Calculated properties

compound & space group & theory & calculated bandgap [eV] \\
\hline
hexagonal MoRe$_3$ & P$\bar{6}$m2 & PBEsol & 0.0 \\